Simulation summary

HSE gives Sn2SiSe3S [Cm] (ordered, space group Cm, 33% unlike pairs) a volume of 31 Å³/atom.
r²SCAN gives ordered Cr2Sn0.5Ge0.5N [P-6m2] a permittivity at 633 nm (ε1) of 5.9 and a permittivity at 633 nm (ε2) of 25.
GGA-PBEsol predicts that CuCo [Pmma] (remark: without LO-TO splitting) has a highest zone-center phonon frequency of 286 cm-1.
r²SCAN gives Ni3Au2Zn4 [C2/m] a states at the Fermi level per eV per atom of its element (Ni 3d) of 0.69, a states at the Fermi level per eV per atom of its element (Au 5d) of 0.079 and a states at the Fermi level per eV per atom of its element (Zn 3d) of 0.009.
HSE gives Ba8P5At [I-4] a calculated least direct gap of 1.76 eV, a calculated band gap with spin-orbit coupling of 1.71 eV and a calculated least direct gap with spin-orbit coupling of 1.71 eV.
r²SCAN predicts that Ti2Cr2C3 [C2/m] has an electrons per atom (filled shells, Ti 3d) of 2.8, a band centre from the Fermi level (filled shells, Ti 3d) of -3.03 eV, an electrons per atom (filled shells, Cr 3d) of 5.0, a band centre from the Fermi level (filled shells, Cr 3d) of -2.68 eV, an electrons per atom (filled shells, C 2p) of 3.3 and a band centre from the Fermi level (filled shells, C 2p) of -4.07 eV.
B3LYP gives Li2SnSe3 [Imm2] a lowest optical phonon at the zone centre (negative if imaginary) of 59.54 cm⁻¹.
GGA-PBEsol gives SrPdH6 [R-3m] (-1.5% uniaxial strain parallel to [0001]) a lowest optical phonon at the zone centre (negative if imaginary) of 92.84 cm⁻¹, a mean electronic relative permittivity of 6.066, a long-wavelength refractive index (mean over directions) of 2.463 and a birefringence (extraordinary less ordinary index) of 0.103.